Compound & Space group & Functional & Result \\
\hline
trigonal As1 C1 Nb1 Zr1 & P-3m1, trigonal & r²SCAN & cell volume V 122.6 Å³; number of formula units Z 2 \\
cubic Fe1 Hf1 Mn1 Nb1 & F-43m, cubic & DFT-LDA & cell volume V 221.2 Å³; number of atoms in the cell 16 \\
trigonal Dy1 Ga2 Sc1 Zn2 & P3m1, trigonal & GGA-PBEsol & cell volume V (Z = 1) 108.4 Å³ \\
rhombohedral Ca1 Hf1 O6 Sb2 & R3, rhombohedral & MACE-MPA-0 (machine-learned potential) & cell volume V (hexagonal axes) 507.3 Å³; number of formula units Z 3 \\